DFT results

K3AcU2O9 (P-3m1) was studied in r2SCAN, where its ⟨q_Bader⟩(K) equals 0.87 e, its ⟨q_Bader⟩(Ac) equals 2.30 e, its ⟨q_Bader⟩(U) equals 2.98 e and its ⟨q_Bader⟩(O) equals -1.21 e.

C15H11BrO3S (P-1, No. 2) was studied in r2SCAN+rVV10, where its ⟨q_Bader⟩(C) equals 0.03 e, its ⟨q_Bader⟩(H) equals 0.07 e, its ⟨q_Bader⟩(O) equals -1.29 e, its ⟨q_Bader⟩(S) equals 2.74 e and its ⟨q_Bader⟩(Br) equals 0.03 e.

CuNi2W (P4/mmm, No. 123) was studied in r2SCAN, where its ⟨q_Bader⟩(W) equals 0.53 e, its ⟨q_Bader⟩(Ni) equals -0.26 e and its ⟨q_Bader⟩(Cu) equals -0.01 e.

Ce4Ga2O4S5 (P1) was studied in r2SCAN, where its ⟨q_Bader⟩(Ce) equals 2.16 e, its ⟨q_Bader⟩(Ga) equals 0.98 e, its ⟨q_Bader⟩(O) equals -1.26 e and its ⟨q_Bader⟩(S) equals -1.12 e.